Computed values

r²SCAN+rVV10 predicts that BaPtSr₃ (I4mm, No. 107) has a bulk modulus of 17 GPa.
PBEsol gives ZrCu4Ga (F-43m) a bulk modulus of 149 GPa.
r2SCAN predicts that Mg₂SrZn₂ (I4/mmm, No. 139) has a bulk modulus of 40 GPa.
r2SCAN predicts that AlCu₂GeLa (P4/nmm, No. 129) has a bulk modulus of 99 GPa.
r2SCAN predicts that Ag₅F₁₂Rh₂ (C2/m, No. 12) has a bulk modulus of 59 GPa.
r2SCAN gives AlGa₂Zn₆ (P-1, No. 2) a bulk modulus of 79 GPa.
EAM (force field) predicts that Cu3AuAg (C2/c) has a bulk modulus of 120 GPa.
PBEsol gives Cu₂MgSeSnTe₃ (Cm, No. 8) a bulk modulus of 51 GPa.
PET-OMAD-S (machine-learned potential) predicts that scandium orthoarsenate (Cmmm, No. 65) has a bulk modulus of 188 GPa.
HSE06 gives Sr₃Tl (P4/mmm, No. 123) (cell parameters taken from Sr₃Al) a bulk modulus of 21 GPa.
r2SCAN predicts that Ba2BiPtO6 (Fm-3m) has a bulk modulus of 86 GPa.
MACE-MPA-0 (machine-learned potential) gives TiFeIrGa (F-43m) a bulk modulus of 198 GPa.
r2SCAN predicts that BaN₈Si₆ (Imm2, No. 44) has a bulk modulus of 171 GPa.
r2SCAN gives CIn₂Ti₄ (Pnnm, No. 58) a bulk modulus of 112 GPa.
r2SCAN predicts that C₃Pt₂Zr₄ (P-3m1, No. 164) has a bulk modulus of 194 GPa.
r2SCAN predicts that Cu₅P₂Sr (R-3m, No. 166) has a bulk modulus of 89 GPa.
r²SCAN+rVV10 gives Bi₃NaS₅ (C2/m, No. 12) a bulk modulus of 44 GPa.
r2SCAN predicts that BaFP (Cmcm, No. 63) has a bulk modulus of 50 GPa.
r2SCAN gives ZrTiN2 (P4/mmm) a bulk modulus of 272 GPa.
r²SCAN+rVV10 gives BaBi₅ (Immm, No. 71) a bulk modulus of 38 GPa.
r2SCAN predicts that LaMg₂Pt₂ (I4/mmm, No. 139) has a bulk modulus of 92 GPa.
r2SCAN predicts that CoLa₆PtRh₂ (R3, No. 146) has a bulk modulus of 45 GPa.
r2SCAN gives Ca3LaRh8 (R3m) a bulk modulus of 138 GPa.
r2SCAN predicts that Pt₃V (P6₃/mmc, No. 194) has a bulk modulus of 260 GPa.